Cs2MgV3F12 in C2/m
functional: HSE06
max abs(m) in V atomic spheres: 1.90 μ_B

Ba2CoTaO6 in Immm
functional: HSE06
max abs(m) in Co atomic spheres: 3.14 μ_B
max abs(m) in O atomic spheres: 0.11 μ_B

LaAg3Ti4O12 in Im-3
functional: HSE06
max abs(m) in Ag atomic spheres: 0.34 μ_B

Li(O2)4 in P2/m
functional: HSE06
max abs(m) in O atomic spheres: 0.54 μ_B

Sr4Bi4Mn2Nb4O23 in C2/m
functional: HSE06
max abs(m) in Mn atomic spheres: 3.14 μ_B

LiPdF4 in P2_1/c
functional: HSE06
max abs(m) in Pd atomic spheres: 0.61 μ_B

MgMnP4O12 in C2/c
functional: HSE06
max abs(m) in Mn atomic spheres: 4.23 μ_B

SrGaF6 in R-3m
functional: HSE06
max abs(m) in F atomic spheres: 0.17 μ_B

Pd2O3 in C2/m
functional: HSE06
max abs(m) in Pd atomic spheres: 0.51 μ_B
max abs(m) in O atomic spheres: 0.12 μ_B

ZrV2F8 in C2/m
functional: HSE06
max abs(m) in V atomic spheres: 2.27 μ_B

KCu2TiCl8 in P-1
functional: HSE06
max abs(m) in Cu atomic spheres: 0.36 μ_B

TlBaMoF6 in P-31c
functional: HSE06
max abs(m) in Mo atomic spheres: 1.74 μ_B